Calculated properties

[r²SCAN] CaLaGaO4 [Pnma]: conventional cell volume = 432.9 Å³, number of atoms in the cell = 28, volume per atom = 15.46 Å³
[r²SCAN] LaAc2GaN3 [R-3m]: unit cell volume (hexagonal axes, 42 atoms) = 932.0 Å³, volume per atom = 22.19 Å³